Computed values

Ta6V7 in R-3m by r²SCAN, harmonic -> ratio of the lowest phonon gap's upper edge to its lower (1 if there is no gap) by r2SCAN 1, zero-point energy by r2SCAN 34.2 meV per atom, vibrational entropy at 298 K by r2SCAN 407 J/(mol K)
HfSnO4 in P2/c by r²SCAN, harmonic -> ratio of the lowest phonon gap's upper edge to its lower (1 if there is no gap) by r2SCAN 1, zero-point energy by r2SCAN 68.6 meV per atom, vibrational entropy at 298 K by r2SCAN 111.6 J/(mol K)
RaTcO3 in Pm-3m by harmonic phonons (r²SCAN, with PBEsol+U's Born charges) -> ratio of the lowest phonon gap's upper edge to its lower (1 if there is no gap) by r2SCAN 1.14, zero-point energy by r2SCAN 56.1 meV per atom, vibrational entropy at 298 K by r2SCAN 112.5 J/(mol K), harmonic heat capacity at 298 K by r2SCAN 102.0 J/(mol K), frequency of the octahedra's tilt by r2SCAN (negative if imaginary) 208 cm⁻¹
Y2Th4SnSe12 in C2/m by r²SCAN+rVV10, harmonic -> ratio of the lowest phonon gap's upper edge to its lower (1 if there is no gap) by r2SCAN 1, zero-point energy by r2SCAN 22.5 meV per atom, vibrational entropy at 298 K by r2SCAN 798 J/(mol K)
Sc3GaO in Pm-3m by r²SCAN, harmonic -> ratio of the lowest phonon gap's upper edge to its lower (1 if there is no gap) by r2SCAN 1.25, zero-point energy by r2SCAN 44.7 meV per atom, vibrational entropy at 298 K by r2SCAN 132.0 J/(mol K)
CoSn3F3 in Im-3, element: Sn by r²SCAN+rVV10, harmonic -> ratio of the lowest phonon gap's upper edge to its lower (1 if there is no gap) by r2SCAN 1.02, zero-point energy by r2SCAN 32.8 meV per atom, vibrational entropy at 298 K by r2SCAN 233.1 J/(mol K), mean frequency of Sn's vibrations by r2SCAN 136 cm⁻¹, mean force constant of Sn by r2SCAN 161 N/m, root-mean-square displacement of Sn along one axis at 0 K by r2SCAN 0.0367 Å
Pd2Te in Pnma by r²SCAN+rVV10, harmonic -> ratio of the lowest phonon gap's upper edge to its lower (1 if there is no gap) by r2SCAN 1, zero-point energy by r2SCAN 21.7 meV per atom, vibrational entropy at 298 K by r2SCAN 127.8 J/(mol K)
CuCoO2 delafossite, element: Cu by r²SCAN, harmonic -> ratio of the lowest phonon gap's upper edge to its lower (1 if there is no gap) by r2SCAN 1.08, zero-point energy by r2SCAN 76.4 meV per atom, vibrational entropy at 298 K by r2SCAN 67.2 J/(mol K), mean frequency of Cu's vibrations by r2SCAN 175 cm⁻¹, mean force constant of Cu by r2SCAN 174 N/m, root-mean-square displacement of Cu along one axis at 0 K by r2SCAN 0.0444 Å
BaHf(BO3)2 in R-3c by r²SCAN, harmonic -> ratio of the lowest phonon gap's upper edge to its lower (1 if there is no gap) by r2SCAN 1.05, zero-point energy by r2SCAN 92.3 meV per atom, vibrational entropy at 298 K by r2SCAN 193 J/(mol K)
Ti7AgAl24 in P4/mmm by r²SCAN, harmonic -> ratio of the lowest phonon gap's upper edge to its lower (1 if there is no gap) by r2SCAN 1, zero-point energy by r2SCAN 47.4 meV per atom, vibrational entropy at 298 K by r2SCAN 733 J/(mol K)
Ba2Sr4Y3W6N18 in Immm by r²SCAN, harmonic -> ratio of the lowest phonon gap's upper edge to its lower (1 if there is no gap) by r2SCAN 1, zero-point energy by r2SCAN 61.1 meV per atom, vibrational entropy at 298 K by r2SCAN 742 J/(mol K)
zinc blende BP by r²SCAN, harmonic -> ratio of the lowest phonon gap's upper edge to its lower (1 if there is no gap) by r2SCAN 1.25, zero-point energy by r2SCAN 102.5 meV per atom, vibrational entropy at 298 K by r2SCAN 19.2 J/(mol K) [expt.: standard entropy = 26.8 J/(mol K) (zincblende, 298.15 K)]
In5As3Se3 in P31m by r²SCAN, harmonic -> ratio of the lowest phonon gap's upper edge to its lower (1 if there is no gap) by r2SCAN 1.09, zero-point energy by r2SCAN 25.4 meV per atom, vibrational entropy at 298 K by r2SCAN 442 J/(mol K)
GaZr2NbO8 in I-42m by r²SCAN, harmonic -> ratio of the lowest phonon gap's upper edge to its lower (1 if there is no gap) by r2SCAN 1, zero-point energy by r2SCAN 71.1 meV per atom, vibrational entropy at 298 K by r2SCAN 214 J/(mol K)
CoMn3N4 in C2/m by r²SCAN, harmonic -> ratio of the lowest phonon gap's upper edge to its lower (1 if there is no gap) by r2SCAN 1, zero-point energy by r2SCAN 59.8 meV per atom, vibrational entropy at 298 K by r2SCAN 148.0 J/(mol K), harmonic heat capacity per volume at 298 K by r2SCAN 3.82 MJ/(m³·K)
La5SbTe4 in R-3m, element: Te by r²SCAN+rVV10, harmonic -> ratio of the lowest phonon gap's upper edge to its lower (1 if there is no gap) by r2SCAN 1, zero-point energy by r2SCAN 19.0 meV per atom, vibrational entropy at 298 K by r2SCAN 449 J/(mol K), mean frequency of Te's vibrations by r2SCAN 108 cm⁻¹, mean force constant of Te by r2SCAN 97 N/m, root-mean-square displacement of Te along one axis at 0 K by r2SCAN 0.0385 Å
Fe7Ni2 in P-3m1 by r²SCAN, harmonic -> ratio of the lowest phonon gap's upper edge to its lower (1 if there is no gap) by r2SCAN 1, zero-point energy by r2SCAN 40.4 meV per atom, vibrational entropy at 298 K by r2SCAN 234.0 J/(mol K)
ordered Cd0.9375Zn0.0625O in Im-3m, element: Zn by r²SCAN, harmonic -> ratio of the lowest phonon gap's upper edge to its lower (1 if there is no gap) by r2SCAN 1, zero-point energy by r2SCAN 42.5 meV per atom, vibrational entropy at 298 K by r2SCAN 56.0 J/(mol K), mean frequency of Zn's vibrations by r2SCAN 132 cm⁻¹, mean force constant of Zn by r2SCAN 78 N/m, root-mean-square displacement of Zn along one axis at 0 K by r2SCAN 0.0467 Å
cubic CuTi2S4, element: Cu by r²SCAN, harmonic -> ratio of the lowest phonon gap's upper edge to its lower (1 if there is no gap) by r2SCAN 1.22, zero-point energy by r2SCAN 42.0 meV per atom, vibrational entropy at 298 K by r2SCAN 189.0 J/(mol K), mean frequency of Cu's vibrations by r2SCAN 147 cm⁻¹, mean force constant of Cu by r2SCAN 97 N/m, root-mean-square displacement of Cu along one axis at 0 K by r2SCAN 0.0462 Å
SnGeS3 in P21/m by r²SCAN+rVV10, harmonic -> ratio of the lowest phonon gap's upper edge to its lower (1 if there is no gap) by r2SCAN 1.09, zero-point energy by r2SCAN 37.5 meV per atom, vibrational entropy at 298 K by r2SCAN 161.5 J/(mol K)
NaIrP in P4/nmm by r²SCAN, harmonic -> ratio of the lowest phonon gap's upper edge to its lower (1 if there is no gap) by r2SCAN 1.31, zero-point energy by r2SCAN 35.7 meV per atom, vibrational entropy at 298 K by r2SCAN 94.5 J/(mol K)
CoGaGe2 in P-3m1 by r²SCAN, harmonic -> ratio of the lowest phonon gap's upper edge to its lower (1 if there is no gap) by r2SCAN 1.09, zero-point energy by r2SCAN 33.0 meV per atom, vibrational entropy at 298 K by r2SCAN 126.8 J/(mol K)
OsGa3 in P42/mnm by r²SCAN, harmonic -> ratio of the lowest phonon gap's upper edge to its lower (1 if there is no gap) by r2SCAN 1.12, zero-point energy by r2SCAN 30.6 meV per atom, vibrational entropy at 298 K by r2SCAN 136.4 J/(mol K)
Ag2ZnSiO4 in Pc by r²SCAN, harmonic -> ratio of the lowest phonon gap's upper edge to its lower (1 if there is no gap) by r2SCAN 1.02, zero-point energy by r2SCAN 64.1 meV per atom, vibrational entropy at 298 K by r2SCAN 212.8 J/(mol K)
HoTaN2 in P63/mmc by r²SCAN, harmonic -> ratio of the lowest phonon gap's upper edge to its lower (1 if there is no gap) by r2SCAN 2.12, zero-point energy by r2SCAN 66.0 meV per atom, vibrational entropy at 298 K by r2SCAN 80.0 J/(mol K)
SrFe31 in Fm-3m by r²SCAN, harmonic -> ratio of the lowest phonon gap's upper edge to its lower (1 if there is no gap) by r2SCAN 1, zero-point energy by r2SCAN 36.3 meV per atom, vibrational entropy at 298 K by r2SCAN 928 J/(mol K)
Mn3Co3Ga2 in P-4m2 by r²SCAN, harmonic -> ratio of the lowest phonon gap's upper edge to its lower (1 if there is no gap) by r2SCAN 1, zero-point energy by r2SCAN 38.5 meV per atom, vibrational entropy at 298 K by r2SCAN 219.2 J/(mol K), harmonic heat capacity per volume at 298 K by r2SCAN 3.13 MJ/(m³·K)
ZnTeO4 in P21/c, element: Te by r²SCAN+rVV10, harmonic -> ratio of the lowest phonon gap's upper edge to its lower (1 if there is no gap) by r2SCAN 1.02, zero-point energy by r2SCAN 70.9 meV per atom, vibrational entropy at 298 K by r2SCAN 109.8 J/(mol K), mean frequency of Te's vibrations by r2SCAN 256 cm⁻¹, mean force constant of Te by r2SCAN 703 N/m, root-mean-square displacement of Te along one axis at 0 K by r2SCAN 0.0273 Å
TaN in P-62m by r²SCAN, harmonic -> ratio of the lowest phonon gap's upper edge to its lower (1 if there is no gap) by r2SCAN 2.17, zero-point energy by r2SCAN 74.4 meV per atom, vibrational entropy at 298 K by r2SCAN 36.0 J/(mol K) [expt.: TaN (phase not stated): standard entropy = 42.7 J/(mol K) (298 K)]
Tm3O4F in R-3m by r²SCAN, harmonic -> ratio of the lowest phonon gap's upper edge to its lower (1 if there is no gap) by r2SCAN 1, zero-point energy by r2SCAN 57.1 meV per atom, vibrational entropy at 298 K by r2SCAN 184.0 J/(mol K)
beta-GaAlO3 by r²SCAN, harmonic -> ratio of the lowest phonon gap's upper edge to its lower (1 if there is no gap) by r2SCAN 1.06, zero-point energy by r2SCAN 82.9 meV per atom, vibrational entropy at 298 K by r2SCAN 71.0 J/(mol K)
Pt2MoO4 in C2/c by r²SCAN, harmonic -> ratio of the lowest phonon gap's upper edge to its lower (1 if there is no gap) by r2SCAN 1.03, zero-point energy by r2SCAN 67.9 meV per atom, vibrational entropy at 298 K by r2SCAN 148.4 J/(mol K)